Calculated properties

CsRb5Au2Br4 (space group C2/m) by PBEsol -> shear modulus (Hill average) 6.05 GPa, Young's modulus (Hill average) 15.63 GPa, highest zone-centre vibration of the computed cell 88.50 cm⁻¹, energy of mixing from Rb3AuBr2 and Cs3AuBr2 in the Immm structure 1.584 meV/atom, Poisson's ratio (Hill average) 0.291, longitudinal speed of sound in a polycrystal 2.194 km/s
tetragonal NiAgAl₂ (space group P4/mmm) by r2SCAN -> interband ε2 (0.5 eV) 9.6, interband ε2 (0.75 eV) 4.3, interband ε2 (1 eV) 9.8, interband ε2 (1.25 eV) 8.9, interband ε2 (1.5 eV) 16, interband ε2 (2 eV) 17
P63/mmc Ti(0001) on P-4m2 InGaSb2(100) [zincblende (110)] by r²SCAN+rVV10 -> shortest distance across 2.60 Å, interface dipole 0.28 eV
orthorhombic Ca₃Au₉Si₂ (space group Pnnm) by r2SCAN -> field gradient Vzz (Si) 1.31 ×10²¹ V/m²
hexagonal PtNi₇ (space group P-6m2), +1.2% biaxial strain in the (0001) plane by SevenNet-l3i5 (machine-learned potential) -> volume 11.6 Å³/atom
orthorhombic Sc₃As₂S (space group Immm), -3% biaxial strain in the (100) plane by HSE06 -> lowest optical phonon at the zone centre (negative if imaginary) 120.7 cm⁻¹
Rb2Cu2ZrS4 (space group C2/m), (010) surface, 3.8 Å film by PBEsol -> surface energy 0.29 J/m2
tetragonal CuHg₂BS₄ (space group I-4), B-site Be, in the growth that favours it most by r²SCAN with HSE06 band edges (remark: further charges may be stable) -> formation energy with Fermi level at valence band top (charge +1) 1.00 eV, formation energy with Fermi level at valence band top (charge -1) 1.11 eV
tetragonal Cu₂InAlS₄ (space group I-42m) by r2SCAN -> highest phonon frequency 469 cm-1, highest longitudinal phonon frequency at gamma 468 cm-1, mean phonon frequency 221 cm-1, Debye temperature of the mean phonon frequency 424 K, widest phonon gap 54 cm-1, zero point energy 41.1 meV/atom
Sr4Bi2O9 (space group P21/c), F on O's site, site 4e at 0.09 0.21 0.55, in equilibrium with the phases into which the crystal would decompose by r²SCAN with HSE06 band edges -> formation energy with Fermi level in mid gap -0.20 eV
trigonal RbPtO₆I (space group P312), +1.6% biaxial strain in the (11-20) plane, other dimensions held by vdW-DF -> energy relative to the unstrained cell 2.338 meV/atom, mean in-plane stress, positive in tension 1.600 GPa
HfP (space group Fm-3m) by r²SCAN+rVV10 -> energy of formation -1.38 eV/atom
orthorhombic MgRh₂In₂ (space group Imma) by r2SCAN -> interband ε2 (3 eV) 8.3, interband ε2 (5 eV) 7.7
monoclinic C₁₄H₁₄Cl₂N₄Pb(100) (space group P2/c), terminated by half a layer of Cl, with half a layer of Pb, H, half a layer of Cl and C beneath by r²SCAN+rVV10 -> surface energy 0.24 J/m2
monoclinic AlNbO₄ (space group P2₁/c) by RS-DDH -> theoretical band gap 3.65 eV
orthorhombic La₂Mg₄RhCu (space group Amm2) by r2SCAN -> field gradient Vzz (Rh) 14.7 ×10²¹ V/m², field gradient's asymmetry (Rh) 0.57, field gradient Vzz (Cu) 5.77 ×10²¹ V/m², field gradient's asymmetry (Cu) 0.29, quadrupole coupling size (Cu) 30.7 MHz, highest NQR line (Cu) 15.6 MHz